Computed values

[r2SCAN] diamond cubic Si in Fd-3m, Au on Si's site next to P on Si's site: transition level ε(+/0) measured from the VBM = 0.14 eV, transition level ε(0/-) measured from the VBM = 0.62 eV
[RPBE] Y5SnTe4 in I4/m: RPBE adsorption energy of N = -0.13 eV
[a dielectric-dependent hybrid+SOC] SrHfO3/KNbO3 on CaHfO3(001): ΔE_v (SrHfO3 relative to KNbO3) = -0.350 eV, theoretical bandgap of SrHfO3 = 6.312 eV, theoretical bandgap of KNbO3 = 2.903 eV
[r2SCAN] LaCo2C2 in I4/mmm: average interband dielectric loss factor ε″ over the 800–2500 nm band = 24
[r2SCAN+U] BeGeN2 in Pna21, (210) surface: E_surf = 2.29 J/m2
[HSEsol] TmFeO3 in Pnma (remark: in its own antiferromagnetic order; 4f moments left out): net magnetic moment μ = 0.00 μ_B/atom
[PBEsol] Mn3Co4Al in Cmmm, biaxial ε_∥ = +0.75%, (001) plane: average volume per atom = 11.2 A^3/atom
[r2SCAN+rVV10 shifted to the HSE06 gap] C4H10O6Zn in C2/c: refractive index at 589 nm nearly parallel to a* = 1.49, b-axis refractive index at 589 nm = 1.54, RI at 589 nm (4° from the c axis) = 1.59
[r2SCAN with hybrid band edges] amorphous Hf1O1.71N0.19 on monolayer MoSe2 (remark: a learned potential made the glass; this method failed its lab check): ΔE_c (Hf1O1.71N0.19 relative to MoSe2) = 1.956 eV, ΔE_v (MoSe2 relative to Hf1O1.71N0.19) = 1.54 eV
[MACE-MPA-0+D3(BJ) (machine-learned potential)] SrNbSbO6 in Cm: modulus of rigidity (Hill average) = 44.02 GPa, Hill-averaged Young's modulus = 113.0 GPa, Poisson's ratio (Voigt–Reuss–Hill average) = 0.284, polycrystalline longitudinal sound velocity = 5.469 km/s, aggregate shear-wave velocity V_S = 3.006 km/s, Debye characteristic temperature from elastic data = 403.7 K
[r2SCAN] BaCa2WN4 in Pmn21: ΔH_f = -1.20 eV/atom
[r2SCAN] Lu4Zr3O12 in P-1, evaluated at temperature T = 600 K: frequency ω at which the normalized cumulative κ_L of 100 nm grains reaches 50% = 61 cm^-1, frequency ω at which the normalized cumulative κ_L of 100 nm grains reaches 90% = 280 cm^-1
[r2SCAN] CrMn2B4 in Immm: ΔH_f = -0.42 eV/atom
[r2SCAN] La2Rh3Ga5 in Ibam: average volume per atom = 18.9 A^3/atom
[r2SCAN] Co2Si3 in P-4c2: ΔH_f = -0.17 eV/atom
[r2SCAN] Fe2Pd5Au2 in C2/m: C11 = 208 GPa, C12 = 157 GPa, C13 = 139 GPa, C22 = 205 GPa, C23 = 159 GPa, C33 = 217 GPa
[r2SCAN] Ag2MgSnS4 in I-42m: crystallographic density D_x = 4.244 g/cm^3, mean NN distance = 2.457 Å, cell parameter a = 5.651 Å, lattice constant c = 11.94 Å, mean distance d_avg of the 4 nearest atoms from the Mg site = 2.466 Å
[r2SCAN] Sr3IrO6 in R-3, (01-12) face, Sr termination above 2 O, Sr and 2 O: displacement of surface strontium atoms away from the middle of the slab = -0.57 Å
[PBEsol] alpha-LiZnPO4: ΔH_f = -2.19 eV/atom
[r2SCAN with HSE06's shift] B35C65 glass (ρ = 3.013 g/cm³) (remark: a learned potential made the glass; this method failed a lab check: refractive index): refractive index at a wavelength of 633 nm = 3.345
[r2SCAN+rVV10] Tl3Y3HfTe8 in R-3m: theoretical electronic band gap = 0.42 eV
[PBEsol] MoIr2Si2 in P-3m1: electrical resistivity at 300 K = 28.7 μΩ cm
[r2SCAN+SOC] LuAuGe in P63mc, electrons (remark: The undoped crystal's own electrons and holes change the coefficient by 10 μV/K or more up to 10²¹ per cm³ at 300 K, up to 10²¹ at 600 K and up to 10²¹ at 900 K, and the second set's often at heavier doping and lower temperature too. Those values hang on the overlap, and on giving electrons and holes the same relaxation time. r2SCAN can close a real gap): absolute Seebeck coefficient S(T = 900 K) at doping level N = 1e+18 cm⁻³ = -42 μV K⁻¹, absolute Seebeck coefficient S(T = 900 K) at doping level N = 1e+19 cm⁻³ = -43 μV K⁻¹, absolute Seebeck coefficient S(T = 900 K) at doping level N = 1e+20 cm⁻³ = -54 μV K⁻¹, absolute Seebeck coefficient S(T = 900 K) at doping level N = 1e+21 cm⁻³ = -97 μV K⁻¹
[r2SCAN+rVV10] BaAg2SeS in I4cm (remark: has imaginary modes; without LO-TO splitting): highest-frequency Γ mode without LO–TO splitting = 261 cm^-1